DFT results

- La2Bi3Te3I9 (space group Cm): HSE06 with spin-orbit coupling difference between the minimum direct gap and the fundamental gap (HSE06+SOC) 0.03 eV
- BiSrO2Cl (space group I4mm): HSE06 with spin-orbit coupling difference between the minimum direct gap and the fundamental gap (HSE06+SOC) 0.29 eV, valley splitting Δ_v of the valence band edge at the HSE06 level 8 meV